Computed values

crystal; symmetry; theory; result
MoS4Se2W2; Cm, #8; PBE+D3(BJ); conventional cell volume (18 atoms) 325.3 Å³
double perovskite Ca2O6ScTa; -; DFT-r2SCAN; "unit cell volume (Z = 2) 243.8 Å³; volume per atom 12.19 Å³"